Simulation summary

* MnPt2Ni2 [No. 12]: DFT (PBEsol) (remark: not the ground state) net moment 4.90 μB/formula unit
* NpI3 [No. 176]: r2SCAN+SOC (remark: not the ground state) magnetic moment 3.88 μB/formula unit
* ZnPt17S36 [No. 10]: HSE06+D3 magnetic moment 0.68 μB per formula unit
* HfTi3Sb2 [No. 107]: DFT (r2SCAN) net moment per formula unit 0.00 μB
* Li3PO2S2 [No. 14]: r2SCAN+rVV10 net magnetic moment 0.00 μB/formula unit
* MnFeGaAs [No. 4]: DFT (PBE) (remark: another spin order may be lower) magnetic moment 3.02 μB per formula unit
* NbV2Al [No. 123]: DFT (r2SCAN) total spin moment per formula unit 0.00 μB
* Magnéli phase V3O5 [No. 13]: r2SCAN+U+rVV10 net magnetic moment 5.00 μB per formula unit
* Mg2TcO4 [No. 44]: DFT (r2SCAN) net magnetisation 0.00 μB per formula unit
* C1b MnAuSb: DFT (PBE) (remark: not the ground state) net magnetisation 4.64 μB per formula unit
* Na2MgB4C4 [No. 13]: r2SCAN+rVV10 total spin moment per formula unit 0.00 μB
* Cd2TiNbO6 [No. 148]: hybrid DFT (HSE06) total spin moment per formula unit 0.00 μB
* LaBiO2 [No. 66]: DFT (r2SCAN) total spin moment 0.00 μB/formula unit
* ScCo2Cd [No. 12]: DFT (PBEsol) (remark: another spin order may be lower) magnetic moment 0.73 μB/formula unit
* Li2NiMnTi2O8 [C2/m]: r2SCAN+U total spin moment 0.00 μB/formula unit
* tetradymite (Bi2Te2S) [R-3m]: r2SCAN+D4 magnetic moment per formula unit 0.00 μB
* Sn2SiO4 [No. 15]: r2SCAN+U magnetic moment per formula unit 0.00 μB
* Fe3Pt4 [No. 146]: DFT (r2SCAN) total spin moment 10.98 μB per formula unit
* Ca5Pd3Te2 [No. 63]: DFT (r2SCAN) total magnetic moment per formula unit 0.00 μB
* L12 MgAg3: DFT (r2SCAN) net magnetisation 0.00 μB per formula unit
* Cs3OCl [No. 63]: DFT (r2SCAN) magnetic moment 0.00 μB/formula unit
* Ba2PbTeO6 [R-3]: hybrid DFT (HSE06) total spin moment per formula unit 0.00 μB
* BiHgO2I [No. 15]: r2SCAN+D4 total spin moment per formula unit 0.00 μB
* Mg3Pd6Sn [P4/mmm]: DFT (PBEsol) total spin moment per formula unit 0.00 μB